Computed values

With r2SCAN+rVV10, we obtain for the (10-13) surface of TlIn2I3 [P-3m1] a specific surface energy of 0.2 J/m². Calculations on AgMg2AlTe4 (105) [I-4, #82] with r2SCAN+rVV10 (remark: perhaps lowered by a distortion) yield a specific surface energy of 0.5 J/m². Calculations on double perovskite LiLa2SbO6 (10-1) (terminated by O over O and O) with r2SCAN yield a specific surface energy of 1.3 J/m². Calculations on In4PbBi3 (111) [I4/mcm, #140] with r2SCAN+rVV10 yield a specific surface energy of 0.5 J/m². Calculations on the (110) surface of Mg5ZnO6 [P-4m2] (7.9 Å film) with SevenNet-0 (machine-learned potential) yield a specific surface energy of 0.9 J/m². With r2SCAN, we obtain for the (10-11) surface of BaScPd2Ga2 [P-3m1] (ending in half a plane of Sc over Pd) a specific surface energy of 1.0 J/m². Calculations on columbite-type NiV2O6 (011) [Pbcn, #60] with r2SCAN+U yield a specific surface energy of 0.8 J/m². Calculations on Ti2V2O7 (011) [P-1, #2] with r2SCAN yield a specific surface energy of 1.1 J/m². With BLYP, we obtain for the (101) surface of Co8Al [I4/mmm] (9.4 Å film) (remark: doubtful: it includes the strain energy of another functional's geometry) a specific surface energy of 2.1 J/m². Calculations on In2TeO6 (11-21) [P321, #150] with r2SCAN (remark: may be polar) yield a specific surface energy of 1.3 J/m². With r2SCAN, we obtain for the (112) surface of MnAg3 [I4/mmm] a specific surface energy of 1.1 J/m². Calculations on TiV4W (210) [F-43m, #216] with r2SCAN yield a specific surface energy of 2.8 J/m². With r2SCAN, we obtain for GdRh4B4 (001) [P4_2/nmc, #137] a specific surface energy of 1.7 J/m². Calculations on HBO (010) [Pmmn, #59] with r2SCAN+rVV10 (remark: perhaps lowered by a distortion) yield a specific surface energy of 0.1 J/m². With HSE06, we obtain for Mg4LaIr2 (001) [P4_2/mnm, #136] (slab thickness = 10.0 Å) (remark: doubtful: it includes the strain energy of another functional's geometry) a specific surface energy of 1.2 J/m². Calculations on CaY2Ge4O12 (021) [Cmme, #67] with r2SCAN yield a specific surface energy of 1.2 J/m². Calculations on the (001) surface of alpha-CsReO4 [I41/amd] (11.0 Å film) with r2SCAN yield a specific surface energy of 0.1 J/m². With r2SCAN, we obtain for Y3As2Se (010) [Immm, #71] a specific surface energy of 0.7 J/m². Calculations on antiperovskite PtCu3N (100) with r2SCAN yield a specific surface energy of 1.4 J/m². Calculations on the (101) surface of Rb2CuAsSe4 [I-4] with r2SCAN yield a specific surface energy of 0.2 J/m². With r2SCAN, we obtain for TiTa2Bi (001) [P4/nmm, #129] a specific surface energy of 0.1 J/m². Calculations on Sr3MgSi8 (10-11) [R32, #155] with r2SCAN yield a specific surface energy of 0.8 J/m². Calculations on Gd2IrHg (212) [P4/mmm, #123] with r2SCAN+rVV10 yield a specific surface energy of 1.2 J/m². Calculations on LiTa3Os4 (321) [Im-3m, #229] with r2SCAN yield a specific surface energy of 3.2 J/m². With r2SCAN+rVV10, we obtain for PdAu2Te6 (11-20) [P-31m, #162] a specific surface energy of 0.5 J/m². Calculations on the (102) surface of phosphophyllite (Zn2Fe(PO4)2·4H2O) (terminated by O over H) with r2SCAN+U yield a specific surface energy of 0.5 J/m². Calculations on ordered Ge0.25Si0.75 (101) [Pna2_1, #33] with r2SCAN (remark: perhaps lowered by a distortion) yield a specific surface energy of 1.5 J/m². Calculations on CrMnAlC (001) [Pmma, #51] with r2SCAN yield a specific surface energy of 1.8 J/m². Calculations on CuMgP2O7 (010) [P-1, #2] with r2SCAN+U+rVV10 (remark: perhaps lowered by a distortion) yield a specific surface energy of 0.7 J/m². Calculations on Tl2MnSnCl6 (10-10) [R-3, #148] (slab thickness = 8.6 Å) with HSE06 (remark: not the ground state; doubtful: it includes the strain energy of another functional's geometry) yield a specific surface energy of 0.1 J/m². With r2SCAN, we obtain for Sr2Mn2ZnAs2O2 (105) [I4/mmm, #139] (remark: perhaps lowered by a distortion) a specific surface energy of 1.0 J/m². With HSE06, we obtain for In4P2AsSb (11-20) [P3m1, #156] (slab thickness = 4.3 Å) (remark: doubtful: it includes the strain energy of another functional's geometry) a specific surface energy of 0.4 J/m².